Simulation summary

| Crystal | Space group | System | Functional | Remark | Result |
|---|---|---|---|---|---|
| K$_{2}$Na(NH$_{2}$)$_{3}$ | P4$_{2}$/m | p-type carriers | r2SCAN + SOC | The holes are so heavy that they may hop rather than move in bands, which the calculation assumes | S (300 K, doping 1e+18 cm⁻³) 726 μV/K; S (300 K, doping 1e+19 cm⁻³) 528 μV/K; S (300 K, doping 1e+20 cm⁻³) 329 μV/K; S (300 K, doping 1e+21 cm⁻³) 132 μV/K |
| tetragonal Sr$_{2}$TiO$_{4}$(001)/β-In$_{2}$S$_{3}$(001) | - | - | r2SCAN+rVV10 | - | ideal work of separation (W$_{sep}$) 1.05 J/m²; shortest interatomic distance across the interface 2.21 Å; interface dipole (ID) -3.38 eV |
| HoRh3B2 | P6/mmm | - | r2SCAN meta-GGA | - | real dielectric function ε$_{1}$(633 nm) -2.2; imaginary part of the dielectric function at 633 nm 16 |
| ZnMnCr$_{4}$Te$_{8}$ | F-43m | - | r2SCAN+rVV10 | - | magnetic moment at the Mn site 4.24 μ_B; magnetic moment at the Cr site 3.20 μ_B |
| Rb$_{3}$BiNp$_{2}$Te$_{6}$ | C2/m | - | r2SCAN+rVV10 | - | formation energy from the elements -1.19 eV per atom |
| CaSnS$_{2}$ | P4/mmm | - | PET-MAD-S 1.6 (machine-learned potential) | - | lowest zone-center optical phonon frequency (negative if imaginary) -84.20 cm-1 |
| MnIr2Zn | Fm-3m | - | r2SCAN meta-GGA | - | Mn 3d partial density of states at the Fermi level per eV per Mn atom 0.55; Ir 5d partial density of states at the Fermi level per eV per Ir atom 0.66; Zn 3d partial density of states at the Fermi level per eV per Zn atom 0.022 |
| Sr3Al2Sn3 | Cmcm | 119Sn Mössbauer spectrum | r2SCAN meta-GGA | - | average Mössbauer isomer shift (IS) referenced to CaSnO$_{3}$ or SnO$_{2}$ 1.98 mm/s |
| Y2RuGa6 | P-3m1 | - | r2SCAN meta-GGA | - | Y 4d partial density of states at the Fermi level per eV per Y atom 0.75; Ru 4d partial density of states at the Fermi level per eV per Ru atom 1.61; Ga 4s partial density of states at the Fermi level per eV per Ga atom 0.064; Ga 4p partial density of states at the Fermi level per eV per Ga atom 0.35 |
| tritin tetraoxide | P4$_{2}$/mbc | Va$_\text{O}$ defect, at (x, y, z) = (0.33, 0.83, 0.25), Wyckoff 8g | HSE06 hybrid DFT | - | ε(-1/-2) − E$_{v}$ 2.25 eV; E$_{c}$ − ε(-1/-2) 0.11 eV |
| Sc$_{8}$SbTe$_{3}$ | Pm | - | r2SCAN meta-GGA | - | elastic stiffness constant C$_{44}$ 60.5 GPa; elastic stiffness constant C$_{55}$ 42.0 GPa; elastic stiffness constant C$_{66}$ 53.1 GPa; elastic stiffness constant C$_{15}$ -0.1 GPa; elastic stiffness constant C$_{25}$ -0.1 GPa; elastic stiffness constant C$_{35}$ 0.6 GPa |
| Hf$_{3}$Pt$_{4}$Sb$_{4}$ | I-42m | - | HSE06 hybrid DFT | - | theoretical minimum direct energy gap 1.88 eV |
| ilmenite-type sodium manganese trichloride | - | - | r2SCAN+U | - | vibrational free energy at 50 K 28 meV per atom; vibrational free energy at 100 K 24 meV per atom; vibrational free energy at 200 K 3 meV per atom; vibrational free energy at 298 K -29 meV per atom; vibrational free energy at 600 K -170 meV per atom; vibrational free energy at 1000 K -416 meV per atom |
| MnRh$_{2}$Zn | P4/mmm | - | r2SCAN meta-GGA | - | electric field gradient V$_{zz}$ at Mn -0.15 ×10²¹ V/m²; Mn-site field-gradient asymmetry parameter 0.89; absolute value of the nuclear quadrupole coupling constant of manganese 1.16 MHz; highest zero-field quadrupole resonance frequency of the Mn nuclei 0.313 MHz; electric field gradient V$_{zz}$ at Rh -1.46 ×10²¹ V/m²; Rh-site field-gradient asymmetry parameter 0.96 |
| SrGaAsO | P6$_{3}$mc | - | derived from DFT (r2SCAN) | - | band gap of the r2SCAN starting point for G0W0 1.78 eV |
| ordered FeGe$_{0.2}$Si$_{0.8}$ | R-3m | - | r2SCAN meta-GGA | - | average volume per atom 10.4 Å3/atom |